Task: estimate the PET-OMat-S (machine-learned potential) result for Al₄InAsSb₃P (Cm).
Answer: conventional cell volume (20 atoms) 557.7 Å³